| Compound | Symmetry | Case | Functional | Remark | Result |
|---|---|---|---|---|---|
| V3CoGaTe8 | R3m | - | r²SCAN | doubtful: the cell's symmetry or starting geometry may have kept it from a lower structure | mean density of states in a window of roughly ±0.4 eV centred on EF 0.306 states/eV per atom; near-EF spin polarization 61.13 %; maximum local spin moment 1.738 Bohr magnetons |
| tetragonal Ta₃VPt₄ | I4/mmm, #139 | - | LDA | - | mean density of states in a window of roughly ±0.4 eV centred on EF 0.687 states/eV per atom |
| ThCr2Si2-type SrRh₂As₂ | - | point defect Sn_As, substituted fraction x = 1/10 | HSE12s | - | mean density of states in a window of roughly ±0.4 eV centred on EF 0.400 states/eV per atom |
| TiB | Pnma | - | HSE06 | - | mean density of states in a window of roughly ±0.4 eV centred on EF 0.354 states/eV per atom |
| Pt2NiAl3 | R3m | neutral Al interstitial, 24-atom cell | OFR2 | - | mean density of states in a window of roughly ±0.4 eV centred on EF 0.418 states/eV per atom |
| orthorhombic HfRuGe | Pnma, #62 | (100) biaxial strain, ε = -1% | r2SCAN+SOC | - | mean density of states in a window of roughly ±0.4 eV centred on EF 0.368 states/eV per atom |
| cubic NbNi₂ | Fd3̄m, #227 | - | HSE06 | - | mean density of states in a window of roughly ±0.4 eV centred on EF 1.143 states/eV per atom |
| Y5ScRh3Pd3 | Imm2 | - | PBEsol | - | mean density of states in a window of roughly ±0.4 eV centred on EF 0.553 states/eV per atom |
| monoclinic Y₆N₅F | C2/m, #12 | under biaxial strain of +2% in the (001) plane, other dimensions fixed | r²SCAN | - | mean density of states in a window of roughly ±0.4 eV centred on EF 0.214 states/eV per atom; energy relative to the unstrained structure 12.33 meV/atom; average in-plane stress (σxx + σyy)/2 (tensile > 0) 6.691 GPa |
| cubic TaCo₄Ag | F4̄3m, #216 | point defect Ag_Co⁰, supercell of 24 atoms | PBEsol | - | mean density of states in a window of roughly ±0.4 eV centred on EF 1.207 states/eV per atom; near-EF spin polarization -38.86 %; maximum local spin moment 0.768 Bohr magnetons |
| Ti | P6/mmm | - | LAK | - | mean density of states in a window of roughly ±0.4 eV centred on EF 1.004 states/eV per atom |
| rhombohedral B₁₃N₂ | R3̄m, #166 | - | AM05 | - | mean density of states in a window of roughly ±0.4 eV centred on EF 0.179 states/eV per atom |
| monoclinic WAuSe₄ | P2/m, #10 | fixed CrAuSe₄ cell | HSE03 | - | mean density of states in a window of roughly ±0.4 eV centred on EF 0.361 states/eV per atom |
| trigonal ordered Sn₀.₃₇₅Ge₀.₂₅Si₀.₃₇₅ | P3m1, #156 | point defect V_Si⁰ (site 2 of 3), supercell of 32 atoms | PBEsol | - | mean density of states in a window of roughly ±0.4 eV centred on EF 0.248 states/eV per atom |
| trigonal YbPdTl | P31m, #157 | point defect Hf_Yb, substituted fraction x = 1/9 | SOGGA | doubtful | mean density of states in a window of roughly ±0.4 eV centred on EF 0.477 states/eV per atom |
| orthorhombic CaHgGe | Pnma, #62 | - | vdW-DF-C09 | - | mean density of states in a window of roughly ±0.4 eV centred on EF 0.249 states/eV per atom |
| tetragonal VNi₅In | P4/mmm, #123 | - | HISS | - | mean density of states in a window of roughly ±0.4 eV centred on EF 0.406 states/eV per atom |
| CaLaAlGaSi2 | C2/m | - | PBEsol | - | mean density of states in a window of roughly ±0.4 eV centred on EF 0.438 states/eV per atom; Voigt–Reuss–Hill shear modulus 50.78 GPa; aggregate Young's modulus Y (VRH) 122.0 GPa; maximum zone-centre vibrational frequency of the computational cell 451.3 1/cm; mixing energy relative to CaLaAl₂Si₂ and CaLaGa₂Si₂ in the P3̄m1 structure 1.959 meV/atom; Poisson's ratio (Hill) 0.201 |
| hexagonal La₂PtPdP₂ | P6̄m2, #187 | point defect S_P (next to 3 Pd), substituted fraction x = 1/8 | r2SCAN+SOC | - | mean density of states in a window of roughly ±0.4 eV centred on EF 0.417 states/eV per atom |
| tetragonal NbZn | P4/nmm, #129 | - | HSE03 | - | mean density of states in a window of roughly ±0.4 eV centred on EF 0.721 states/eV per atom |
| Cu (copper) | - | - | PBEsol | - | mean density of states in a window of roughly ±0.4 eV centred on EF 0.298 states/eV per atom |
| A15 triniobium tin | Pm3̄n, #223 | point defect Bi_Nb, substituted fraction x = 1/24 | r²SCAN | - | mean density of states in a window of roughly ±0.4 eV centred on EF 0.817 states/eV per atom |
| tetragonal ScPt₂Ag | I4/mmm, #139 | - | OFR2 | - | mean density of states in a window of roughly ±0.4 eV centred on EF 0.351 states/eV per atom |
| tetragonal MnPtCu₂ | I4/mmm, #139 | up-up-down spin configuration | r2SCAN-L | - | mean density of states in a window of roughly ±0.4 eV centred on EF 0.432 states/eV per atom; near-EF spin polarization -7.55 %; maximum local spin moment 3.906 Bohr magnetons; relative total energy (ferromagnetic start = 0) 73.85 meV per Mn atom |
| orthorhombic TiNbW₄N₆ | Pmm2, #25 | point defect P_N (site 1 of 4), substituted fraction x = 1/12 | PBEsol | - | mean density of states in a window of roughly ±0.4 eV centred on EF 0.406 states/eV per atom |
| AlB2-type molybdenum diboride | - | - | optB86b-vdW | - | mean density of states in a window of roughly ±0.4 eV centred on EF 0.496 states/eV per atom |
| monoclinic C₄H₆Se₄ | P2₁/c, #14 | - | r2SCAN+rVV10 | - | mean density of states in a window of roughly ±0.4 eV centred on EF 0.129 states/eV per atom |
| monoclinic ScHf₃Al₈ | Cm, #8 | - | HSE06 | - | mean density of states in a window of roughly ±0.4 eV centred on EF 0.277 states/eV per atom |
| tetragonal LaAlY₂Ag₄ | P4/nmm, #129 | periodic 2/2 multilayer | r²SCAN | - | mean density of states in a window of roughly ±0.4 eV centred on EF 0.654 states/eV per atom |
| monoclinic HfZrVS₆ | Cm, #8 | spins antiparallel between neighbouring (001) planes | LDA | - | mean density of states in a window of roughly ±0.4 eV centred on EF 0.482 states/eV per atom; maximum local spin moment 0.947 Bohr magnetons |
| tetragonal Sc₃Co₂Ni | P4/mmm, #123 | - | rVV10 | - | mean density of states in a window of roughly ±0.4 eV centred on EF 0.561 states/eV per atom; near-EF spin polarization 14.87 %; maximum local spin moment 0.679 Bohr magnetons |
| hexagonal Mg₃Y₂Cu | P6₃/mmc, #194 | point defect Mn_Mg, doped with 16.7% manganese | r²SCAN | - | mean density of states in a window of roughly ±0.4 eV centred on EF 0.900 states/eV per atom; near-EF spin polarization -15.14 %; total spin moment ms of the cell 3.165 Bohr magnetons; maximum local spin moment 4.175 Bohr magnetons |